{"compound": "orthorhombic Ga2ScZn4", "space_group": "Cmmm", "method": "r²SCAN", "ΔH_f [eV per atom]": -0.23}
{"compound": "Cr(100) on tetragonal YSi2(001)", "method": "r2SCAN+rVV10", "work per unit area to separate the interface into two free surfaces [J m-2]": 3.15, "shortest nearest-neighbor distance across the interface [Å]": 2.40, "work function difference (Cr minus YSi2) [eV]": -0.70}
{"compound": "Hf2MoSiC4", "space_group": "P3m1", "method": "r²SCAN", "density of states within about 0.2 eV of the Fermi energy [states/eV per atom]": 0.327}
{"compound": "tetragonal B2MnRh5Sc2", "space_group": "P4/mbm", "method": "r²SCAN", "abs(C_Q) for Mn [MHz]": 1.59, "frequency of the uppermost Mn NQR line [MHz]": 0.478, "EFG tensor eigenvalue V_zz for B [×10²¹ V/m²]": 0.29, "EFG asymmetry parameter η at the B site": 0.45, "abs(C_Q) for B [MHz]": 0.288, "frequency of the uppermost B NQR line [MHz]": 0.149}